Simulation summary

When NiPdSi4 (P4/mmm) is calculated with MS0, the conventional cell volume (6 atoms) is 86.80 Å³.

We ran GGA-PBEsol on Nb4VC5 (R-3m) and found that its unit-cell volume (hexagonal axes) is 317.0 Å³ and its number of atoms in the cell is 30.

When TeI2 (P42/mnm) is calculated with r2SCAN+D4, the unit cell volume is 298.7 Å³ and the number of atoms in the cell is 6.

We ran GGA-PBEsol on AlCu₈ (I4/mmm) and found that its conventional cell volume (18 atoms) is 209.0 Å³.

When O₂S (P2₁) is calculated with rVV10 (remark: doubtful: two programs disagree under rVV10), the unit cell volume is 105.1 Å³ and the number of formula units Z is 2.

When CuGeSc (P6₃/mmc) is calculated with r²SCAN, the volume of the conventional unit cell is 99.17 Å³ and the number of formula units Z is 2.

We ran HSE on AuO₃RbTi (Imma) and found that its unit cell volume is 600.5 Å³ and its number of atoms in the cell is 24.

We ran GGA-PBEsol on Hf2Ni3Si4 (P-3m1) and found that its cell volume V is 134.8 Å³, its number of atoms in the cell is 9 and its volume per atom is 14.98 Å³.

We ran PET-MAD-S 1.6 (machine-learned potential) on Pb3HfSn2S9 (Cmmm) and found that its cell volume (Z = 2) is 756.1 Å³.

When LuCo2SiC (Cmcm) is calculated with r²SCAN, the unit cell volume (Z = 4) is 247.4 Å³.

We ran mBEEF on Hf2Cr3Pt (R-3m) and found that its unit cell volume (hexagonal axes) is 264.3 Å³ and its number of atoms in the cell is 18.

When NaSrP (P-62m) is calculated with SevenNet-0 (machine-learned potential), the volume of the conventional unit cell (Z = 3) is 230.3 Å³.

When CSn₃ (P3m1) is calculated with PET-OMat-S (machine-learned potential), the unit cell volume is 96.62 Å³ and the number of formula units Z is 1.

We ran GGA-PBE on Ga₂LaLuO₆ (P4/mmm) and found that its cell volume (10 atoms) is 115.1 Å³ and its volume per atom is 11.51 Å³.

We ran r2SCAN+rVV10 on Cu₂LiNbSe₄ (I4̄) and found that its cell volume V is 356.3 Å³ and its number of formula units Z is 2.

We ran r²SCAN on Fe₃Sc₂Si (P6₃/mmc) and found that its volume of the conventional unit cell is 173.5 Å³, its number of formula units Z is 2 and its volume per atom is 14.46 Å³.

When As₃Sn₄ (R3̄m) is calculated with r2SCAN+rVV10, the unit cell volume (hexagonal axes, Z = 3) is 523.5 Å³ and the volume per atom is 24.93 Å³.

When Au₂MgZn (P4/mmm) is calculated with GGA-PBEsol, the volume of the unit cell is 64.99 Å³ and the number of formula units Z is 1.

When CeCs₃La₃S₈ (R3̄m) is calculated with r2SCAN+rVV10, the unit cell volume (hexagonal axes) is 1522 Å³ and the number of formula units Z is 3.

When Hg₂MgTe₅Zn₂ (Imm2) is calculated with HSE, the volume of the conventional unit cell is 648.5 Å³ and the number of formula units Z is 2.

We ran PET-OMat-S (machine-learned potential) on Ga₂In₂N₃Sb (Pm) and found that its unit-cell volume is 140.7 Å³, its number of formula units Z is 1 and its volume per atom is 17.59 Å³.

We ran r2SCAN+rVV10 on NaMnAs (P4/nmm) and found that its unit cell volume is 121.0 Å³ and its number of formula units Z is 2.

When YNbN2 (P63/mmc) is calculated with HSEsol, the volume of the conventional unit cell (8 atoms) is 94.08 Å³ and the volume per atom is 11.76 Å³.

When ilmenite-type GeMnO₃ is calculated with r2SCAN+rVV10, the volume of the unit cell (hexagonal axes, Z = 6) is 310.8 Å³.